With r²SCAN+rVV10, we obtain for cubic silicon(100) with a cubic indium phosphide (100) overlayer a minimum distance across the interface d_min of 2.24 Å.

With optPBE-vdW, we obtain for PtTiS3Se (P3m1) a magnetic moment of 0.05 μ_B/atom.